| Crystal | Space group | Theory | Result |
|---|---|---|---|
| ZnBeSe2 | Pmn21 | r²SCAN | electron effective mass along b 0.21 mₑ; me*[100] 0.22 mₑ; electron effective mass along c 0.25 mₑ |
| Cs₃GeSe₃ | No. 15 | r2SCAN+rVV10 | effective mass of electrons at an angle of 10° to the normal of the (100) plane 0.59 mₑ; electron effective mass along b 1.0 mₑ; conduction-band effective mass at 10° from the c axis 1.3 mₑ |